Computed values

ThAl4C4 (I4/m, no. 87) / r²SCAN + SOC (remark: The undoped crystal's own electrons and holes change the coefficient by 10 μV/K or more up to 10¹⁹ per cm³ at 300 K, up to 10²⁰ at 600 K and up to 10²⁰ at 900 K, and the second set's often at heavier doping and lower temperature too. Those values, of which some even have their sign reversed, hang on the gap, and on giving electrons and holes the same relaxation time. r2SCAN usually makes a gap too narrow. HSE06 gives these bands a gap of 0.35 eV) / intrinsic electrical conductivity in the a direction divided by the relaxation time at room temperature: 0.19 ×10¹⁸ per Ω m s / intrinsic electrical conductivity in the a direction divided by the relaxation time at 600 K: 1.9 ×10¹⁸ per Ω m s / intrinsic electrical conductivity in the a direction divided by the relaxation time at 900 K: 5.2 ×10¹⁸ per Ω m s / undoped conductivity σ along lattice vector c divided by scattering time τ at room temperature: 0.23 ×10¹⁸ per Ω m s / undoped conductivity σ along lattice vector c divided by scattering time τ at 600 K: 2.5 ×10¹⁸ per Ω m s / undoped conductivity σ along lattice vector c divided by scattering time τ at 900 K: 7.4 ×10¹⁸ per Ω m s
CdZnSe2 (Cm) / HSE06 + SOC / conductivity-to-relaxation-time ratio (undoped, most conductive direction, 900 K): 7.9e-05 ×10¹⁸ per Ω m s / electrical conductivity divided by relaxation time (undoped, second-best conducting axis, 900 K): 7.7e-05 ×10¹⁸ per Ω m s / σ3/τ (undoped, 900 K): 7.5e-05 ×10¹⁸ per Ω m s
Bi3In5S12 (C2/m, no. 12) / HSE06 + SOC / 900 K conductivity-to-relaxation-time ratio (undoped): 4.9e-05 ×10¹⁸ per Ω m s
Cu2BeGeS4 (I-42m, no. 121) / r²SCAN + SOC (remark: The undoped crystal's own electrons and holes change the coefficient by 10 μV/K or more up to 10¹⁸ per cm³ at 600 K and up to 10¹⁹ at 900 K, and the second set's often at heavier doping and lower temperature too. Those values, of which some even have their sign reversed, hang on the gap, and on giving electrons and holes the same relaxation time. r2SCAN usually makes a gap too narrow. HSE06 gives these bands a gap of 1.53 eV) / intrinsic electrical conductivity in the a direction divided by the relaxation time at 600 K: 0.012 ×10¹⁸ per Ω m s / intrinsic electrical conductivity in the a direction divided by the relaxation time at 900 K: 0.22 ×10¹⁸ per Ω m s / undoped conductivity σ along lattice vector c divided by scattering time τ at 600 K: 0.0061 ×10¹⁸ per Ω m s / undoped conductivity σ along lattice vector c divided by scattering time τ at 900 K: 0.092 ×10¹⁸ per Ω m s
CuIn3P2S2 (P-4m2, no. 115) / HSE06 + SOC / 600 K conductivity-to-relaxation-time ratio (undoped): 0.00029 ×10¹⁸ per Ω m s / 900 K conductivity-to-relaxation-time ratio (undoped): 0.015 ×10¹⁸ per Ω m s
PtS2 (R-3m) / r²SCAN + SOC (remark: The undoped crystal's own electrons and holes change the coefficient by 10 μV/K or more up to 10¹⁸ per cm³ at 900 K, and the second set's often at heavier doping and lower temperature too. Those values hang on the gap, and on giving electrons and holes the same relaxation time. r2SCAN usually makes a gap too narrow. HSE06 gives these bands a gap of 1.77 eV) / intrinsic electrical conductivity in the a direction divided by the relaxation time at 600 K: 0.00035 ×10¹⁸ per Ω m s / intrinsic electrical conductivity in the a direction divided by the relaxation time at 900 K: 0.030 ×10¹⁸ per Ω m s / undoped conductivity σ along lattice vector c divided by scattering time τ at 600 K: 0.00022 ×10¹⁸ per Ω m s / undoped conductivity σ along lattice vector c divided by scattering time τ at 900 K: 0.018 ×10¹⁸ per Ω m s
Sc2O2Se (P63/mmc) / r²SCAN + SOC / intrinsic electrical conductivity in the a direction divided by the relaxation time at 900 K: 0.0023 ×10¹⁸ per Ω m s / undoped conductivity σ along lattice vector c divided by scattering time τ at 900 K: 0.00065 ×10¹⁸ per Ω m s
BiIrTe (P213) / HSE06 + SOC / 600 K conductivity-to-relaxation-time ratio (undoped): 0.0035 ×10¹⁸ per Ω m s / 900 K conductivity-to-relaxation-time ratio (undoped): 0.10 ×10¹⁸ per Ω m s